GGA-PBE predicts that tetragonal BaSO₄ (I4₁/amd) has a crystal density of 3.86 g/cm³, an E_compound − E_competing phases of 68 meV/atom and a cohesion energy of 5.07 eV atom⁻¹. In experiments on BaSO4 (Pnma), the cohesive energy is 2929 kJ/mol (298 K, standard enthalpy of atomisation). In experiments on BaSO4 (barite, Pnma), the density is 4.5 g/cm³ (pure).

r²SCAN gives Co3CuN (Pm-3m) a crystal density of 8.19 g/cm³, an E_compound − E_competing phases of 51 meV/atom, a cohesion energy of 4.52 eV atom⁻¹ and a density of states at the Fermi energy of 0.34 per eV per atom.

GGA-PBEsol predicts that hexagonal Hf₂NS (P6₃/mmc) has a crystal density of 11.95 g/cm³ and a density of states at the Fermi energy of 0.40 per eV per atom.

r²SCAN+U gives Li3CrF6 (R-3) a crystal density of 3.11 g/cm³.

r²SCAN predicts that monoclinic KNaPO₃F (P2₁/m) has a crystal density of 2.50 g/cm³ and a cohesion energy of 4.65 eV atom⁻¹.

r²SCAN+rVV10 predicts that orthorhombic Ge₂ON₂ (Cmc2₁) has a crystal density of 4.62 g/cm³, an E_compound − E_competing phases of 28 meV/atom and a cohesion energy of 4.81 eV atom⁻¹.

r²SCAN gives tetragonal ZrCu₄Al₈ (I4/mmm) a crystal density of 4.96 g/cm³, an E_compound − E_competing phases of 35 meV/atom, a cohesion energy of 4.14 eV atom⁻¹ and a density of states at the Fermi energy of 0.27 per eV per atom.

GGA-PBE gives monoclinic FeHf₂Ta₃O₁₃ (Cm) a crystal density of 7.22 g/cm³, an E_compound − E_competing phases of 32 meV/atom and a cohesion energy of 7.15 eV atom⁻¹.

GGA-PBEsol gives cubic Ag (Fm-3m) (+0.75% isotropic strain within the (001) plane) a crystal density of 10.72 g/cm³, a mean NN distance of 2.860 Å, a shortest Ag–neighbor distance in the first coordination shell of 2.860 Å, a largest Ag–ligand distance in the first coordination shell of 2.888 Å and an out-of-plane strain normal to (001) of -1.227 %. In the lab, unstrained Ag (Fm-3m) shows a density of 10.49 g/cm³ (at STP).

r²SCAN+U predicts that monoclinic CrTiO₃ (C2) has a crystal density of 4.77 g/cm³ and an E_compound − E_competing phases of 32 meV/atom.

r²SCAN gives orthorhombic VCo₂B (Pnma) a crystal density of 7.80 g/cm³, a cohesion energy of 5.39 eV atom⁻¹ and a density of states at the Fermi energy of 0.672 per eV per atom.

r²SCAN gives orthorhombic V₂C (Pbcn) a crystal density of 5.84 g/cm³, an E_compound − E_competing phases of 9 meV/atom, a cohesion energy of 6.22 eV atom⁻¹ and a density of states at the Fermi energy of 0.46 per eV per atom. Experiment gives V2C (hexagonal, P63/mmc) a density of 5.75 g/cm³ (theoretical (fully dense)).

r²SCAN predicts that orthorhombic LaScPt₂ (Cmcm) has a crystal density of 11.15 g/cm³, an E_compound − E_competing phases of 40 meV/atom, a cohesion energy of 6.09 eV atom⁻¹ and a density of states at the Fermi energy of 0.48 per eV per atom.

r²SCAN gives Li3BeTeBr3 (P3m1) a crystal density of 3.39 g/cm³, an E_compound − E_competing phases of 39 meV/atom and a cohesion energy of 3.23 eV atom⁻¹.

r²SCAN gives MgZn2-type CaCd₂ a crystal density of 5.89 g/cm³, an E_compound − E_competing phases of -62 meV/atom, a cohesion energy of 1.78 eV atom⁻¹ and a density of states at the Fermi energy of 0.42 per eV per atom.

r²SCAN predicts that monoclinic Bi₂Be₂O₅ (C2) has a crystal density of 7.51 g/cm³, an E_compound − E_competing phases of 313 meV/atom and a cohesion energy of 4.65 eV atom⁻¹.

r²SCAN gives Cu3Au-type ScPt₃ a crystal density of 16.63 g/cm³, a cohesion energy of 6.39 eV atom⁻¹ and a density of states at the Fermi energy of 0.73 per eV per atom.

r²SCAN+U predicts that monoclinic Cs₂CaCoO₄ (P2₁/m) has a crystal density of 4.51 g/cm³ and an E_compound − E_competing phases of 18 meV/atom.

r²SCAN gives CsCl-type NdZn a crystal density of 7.05 g/cm³, an E_compound − E_competing phases of -17 meV/atom and a density of states at the Fermi energy of 1.04 per eV per atom.

r²SCAN predicts that NaCl-type ZrP (nonmagnetic calculation) has a crystal density of 5.48 g/cm³, a cohesion energy of 6.05 eV atom⁻¹ and a density of states at the Fermi energy of 0.45 per eV per atom. In the lab, ZrP (α, Fm-3m) shows a density of 5.43 g/cm³ (X-ray).

r²SCAN gives monoclinic Ag₂Mo₃O₉(SeO₃) (P2₁/c) a crystal density of 5.11 g/cm³, an E_compound − E_competing phases of 4 meV/atom and a cohesion energy of 4.85 eV atom⁻¹.

GGA-PBE predicts that cubic Li₃C (Fm-3m) (nonmagnetic calculation) has a crystal density of 1.48 g/cm³, a cohesion energy of 2.71 eV atom⁻¹ and a density of states at the Fermi energy of 0.40 per eV per atom.

r²SCAN predicts that Pb2LuSbO6 (R3) has a crystal density of 9.43 g/cm³, an E_compound − E_competing phases of 21 meV/atom and a cohesion energy of 5.02 eV atom⁻¹.

r²SCAN predicts that cubic LiLuSn (F-43m) has a crystal density of 6.12 g/cm³ and a cohesion energy of 3.53 eV atom⁻¹.